compound & symmetry & theory & phonon energy ħω below which 50% of the resistivity ρ(77 K) arises [meV] \\
\hline
Y3In5 & Cmcm & DFT (r2SCAN) & 9.6 \\
MgNi3Si6 & R-3m & DFT (r2SCAN) & 18 \\